Simulation summary

## BaEuInNbO6 [F-43m]
DFT (r2SCAN) results
volume of the conventional unit cell: 558.8 Å³
number of formula units Z: 4
volume per atom: 13.97 Å³